[DFT (r2SCAN)] Cs2 I6 O18 Sn1 (space group R-3, rhombohedral), at 300 kelvin: lattice thermal conductivity (a) = 0.99 W/(m K), lattice thermal conductivity (b) = 0.99 W/(m K), lattice thermal conductivity (c) = 1.1 W/(m K)